Formula  Symmetry  Case  Theory  Result
Cd$_{4}$Al$_{6}$MoO$_{16}$ (cadmium aluminum molybdenum oxide)  I$\bar{4}$3m  point defect In$_{Cd}$, growth conditions most conducive to defect formation  r²SCAN with HSE06 band edges  defect formation energy with E$_{F}$ halfway between the VBM and CBM -0.08 eV
Tl$_{2}$AgAlCl$_{6}$ (thallium silver aluminum chloride)  P$\bar{3}$m1  -  r²SCAN+rVV10  energy above hull (E$_{hull}$) 39 meV per atom; cohesive energy E$_{c}$ 3.31 eV atom⁻¹; ρ 4.75 g/cm3; formation energy per atom including spin-orbit coupling -1.326 eV atom⁻¹